WZ AlAs was studied in GFN1-xTB (tight binding), where its unit cell volume (4 atoms) equals 86.75 Å³.
Zr2Mn5AlB2 (P4/mbm, tetragonal) was studied in r2SCAN, where its unit cell volume equals 256.0 Å³ and its number of formula units Z equals 2.
Within optB88-vdW, PbZn7S7Se (P3m1, trigonal) is found to have a unit cell volume of 355.7 Å³, a number of formula units Z of 1 and a volume per atom of 22.23 Å³.
MgCd3Zn3Se7 (R3m, rhombohedral) was studied in r2SCAN, where its unit cell volume (hexagonal axes) equals 1083 Å³ and its number of formula units Z equals 3.
Within vdW-DF-cx, MoRu2Ni (P-6m2, hexagonal) is found to have a unit cell volume of 53.54 Å³ and a number of atoms in the cell of 4.
Within HSE06, Y3Cu4Al2 (C2/m, monoclinic) is found to have a unit cell volume of 350.3 Å³ and a number of formula units Z of 2.
Within LDA, LiMgN (F-43m) is found to have a unit cell volume (12 atoms) of 118.5 Å³.
Within r2SCAN, RbLi2Sb (Amm2, orthorhombic) is found to have a unit cell volume (8 atoms) of 248.8 Å³.
AuRhSe2 (R-3m, rhombohedral) was studied in r2SCAN (remark: doubtful: two programs disagree under PBEsol), where its unit cell volume (hexagonal axes) equals 263.8 Å³ and its number of atoms in the cell equals 12.
La2TaNbS8 (C2, monoclinic) was studied in r2SCAN, where its unit cell volume (24 atoms) equals 566.5 Å³.
Within PET-OMat-S (machine-learned potential), CsLiPb2Cl6 (P4/mmm, tetragonal) is found to have a unit cell volume of 368.3 Å³, a number of formula units Z of 1 and a volume per atom of 36.83 Å³.
Within r2SCANh, SmRh2 (Fd-3m) is found to have a unit cell volume of 427.2 Å³ and a number of atoms in the cell of 24.
Within r2SCAN, AgAsS2 (Cc, monoclinic) is found to have a unit cell volume of 343.2 Å³ and a number of atoms in the cell of 16.
Within PBEsol, Tl6SeI4 (P4/mnc, tetragonal) is found to have a unit cell volume of 787.2 Å³ and a number of atoms in the cell of 22.
Within r2SCAN+U, LiMg2F5 (C2/m, monoclinic) is found to have a unit cell volume (Z = 2) of 169.0 Å³ and a volume per atom of 10.56 Å³.
Within r2SCAN, NaMoS2 (P-1, triclinic) is found to have a unit cell volume (16 atoms) of 278.6 Å³ and a volume per atom of 17.41 Å³.
A15 Cr3Rh (Pm-3n) was studied in MACE-MPA-0 (machine-learned potential), where its unit cell volume (8 atoms) equals 100.1 Å³.
WNb5 (C2/m, monoclinic) was studied in PBEsol, where its unit cell volume (Z = 2) equals 205.6 Å³.
LiAg2PSe4 (I-4) was studied in r2SCAN, where its unit cell volume (Z = 2) equals 387.2 Å³.
Sc2TaNbO8 (P2, monoclinic) was studied in PBE, where its unit cell volume (12 atoms) equals 142.2 Å³ and its volume per atom equals 11.85 Å³.
ZnAs2 (Pna21, orthorhombic) was studied in r2SCAN, where its unit cell volume (Z = 4) equals 279.8 Å³.
MgV2O6 (C2/m, monoclinic) was studied in PET-OMat-S (machine-learned potential), where its unit cell volume equals 252.4 Å³ and its number of formula units Z equals 2.
Within r2SCAN, GdCu8Mg3InSi3Te4Se12 (Pm, monoclinic) is found to have a unit cell volume (32 atoms) of 765.1 Å³ and a volume per atom of 23.91 Å³.
Mo9Si (P-4m2) was studied in r2SCAN, where its unit cell volume (Z = 4) equals 615.2 Å³ and its volume per atom equals 15.38 Å³.